r2SCAN gives BaCu₂S₂ in P-3m1, No. 164 a crystallographic density Dx of 5.44 g cm⁻³ and an E_coh per atom of 4.18 eV/atom.
HSE06 gives Ag₂HgSiOTe₂Se in Cm, No. 8 a crystallographic density Dx of 6.013 g cm⁻³, a mean NN distance of 2.245 angstrom, a unit-cell parameter a of 9.289 angstrom, a b of 8.499 angstrom, a lattice parameter c of 7.048 angstrom and a conventional unit cell angle β of 127.9 deg.
r2SCAN+rVV10 gives amorphous Si₂₃As₂₆Te₅₁ (at.%) (remark: a learned potential made the glass) a mass density ρm of 4.65 g cm⁻³.
a learned potential predicts that amorphous Si₀.₆₉Ta₀.₂₁Ti₀.₁O₁.₃₁N₀.₅₃ has a dens. of 3.795 g cm⁻³, an atomic density (N) of 71.676 atoms/nm³ and an average coordination number of the cations of 4.289.
r2SCAN gives amorphous W58Ta26Si16 (remark: a learned potential made the glass) a dens. of 16.074 g cm⁻³, a ⟨CN⟩ of 12.55, an avg. bond length of 2.870 angstrom and an energy of formation from the elements of 0.128 eV/atom.
r2SCAN gives Ca₂Ru₂O₇ in Ima2, No. 46 a crystallographic density Dx of 4.91 g cm⁻³ and an E_coh per atom of 5.31 eV/atom.
r2SCAN predicts that Sr₅Bi₂O₂ in Ima2, No. 46 has a crystallographic density Dx of 5.39 g cm⁻³, a decomposition energy (negative if stable) of 60 meV/atom and an E_coh per atom of 4.07 eV/atom.
r2SCAN+rVV10 gives AlC in R-3m a crystallographic density Dx of 2.81 g cm⁻³, a decomposition energy (negative if stable) of 112 meV/atom and an E_coh per atom of 5.81 eV/atom.
r2SCAN+U gives LaBiMn2O6 in Pmc21 a crystallographic density Dx of 7.49 g cm⁻³.
r2SCAN gives LiSc₂VN₄ in P-1, No. 2 (no spin) a crystallographic density Dx of 4.08 g cm⁻³ and an E_coh per atom of 5.72 eV/atom.
HSE06 gives MgCu₂SiOTe₃ in Cm, No. 8 a crystallographic density Dx of 5.258 g cm⁻³, a mean NN distance of 2.182 angstrom, a unit-cell parameter a of 8.250 angstrom, a b of 8.212 angstrom, a lattice parameter c of 6.671 angstrom and a conventional unit cell angle β of 126.1 deg.
r2SCAN+rVV10 gives CsCuHg5As4Te4Se8 in I-4 a crystallographic density Dx of 6.35 g cm⁻³, a decomposition energy (negative if stable) of 12 meV/atom and an E_coh per atom of 2.55 eV/atom.
r2SCAN predicts that Mg₃Zn₂O₅ in I4/mmm, No. 139 has a crystallographic density Dx of 3.89 g cm⁻³, a decomposition energy (negative if stable) of 224 meV/atom and an E_coh per atom of 4.44 eV/atom.
r2SCAN+rVV10 predicts that amorphous SiO₂–B₂O₃–Al₂O₃ (62.1 mol% SiO₂, 22.8 mol% B₂O₃, 15.2 mol% Al₂O₃) (remark: a learned potential made the glass) has a dens. of 2.245 g cm⁻³, a Young's modulus of 59.137 GPa, an average coordination number of the cations of 3.706, an avg. bond length of 1.586 angstrom and an energy of formation from the elements of -2.850 eV/atom.
r2SCAN+rVV10 predicts that amorphous HfO₂–Sc₂O₃ (66.7 mol% HfO₂, 33.3 mol% Sc₂O₃) (remark: a learned potential made the glass) has a mass density ρm of 6.92 g cm⁻³.
r2SCAN+rVV10 predicts that BiGaTiS5 in P4mm has a crystallographic density Dx of 4.02 g cm⁻³, a decomposition energy (negative if stable) of 288 meV/atom, an E_coh per atom of 3.91 eV/atom and a DOS at the Fermi level of 0.09 per eV per atom.
r2SCAN predicts that BaSr₂CaZn in P4/mmm, No. 123 has a crystallographic density Dx of 2.896 g cm⁻³, a mean NN distance of 3.339 angstrom, a unit-cell parameter a of 6.307 angstrom, a lattice parameter c of 6.026 angstrom and a Zn-site bond length averaged over the 6 nearest neighbours of 3.107 angstrom.
r2SCAN gives amorphous Co₅₈Zr₈Si₁₈B₁₆ (at.%) (remark: a learned potential made the glass) a mass density ρm of 7.38 g cm⁻³.
r2SCAN+rVV10 predicts that CuInBr4 in P-3 has a crystallographic density Dx of 4.97 g cm⁻³ and an E_coh per atom of 2.89 eV/atom.
r2SCAN predicts that GeNb₂O₆ in C2/c, No. 15 has a crystallographic density Dx of 5.17 g cm⁻³, a decomposition energy (negative if stable) of 23 meV/atom and an E_coh per atom of 6.28 eV/atom.
r2SCAN+rVV10 gives MnNi₂Bi in P4/mmm, No. 123 a crystallographic density Dx of 10.75 g cm⁻³, a decomposition energy (negative if stable) of 284 meV/atom, an E_coh per atom of 3.85 eV/atom and a DOS at the Fermi level of 0.71 per eV per atom.
r2SCAN gives U₂Co₃Al₉ in Cmcm, No. 63 a crystallographic density Dx of 6.79 g cm⁻³.
PBEsol gives FePtSe4 in P21/c (remark: doubtful) a crystallographic density Dx of 9.110 g cm⁻³, a mean NN distance of 2.369 angstrom, a unit-cell parameter a of 5.933 angstrom, a b of 5.906 angstrom, a lattice parameter c of 5.897 angstrom and a conventional unit cell angle β of 90.57 deg.
r2SCAN gives Ti6In2CO in Fm-3m a crystallographic density Dx of 6.02 g cm⁻³.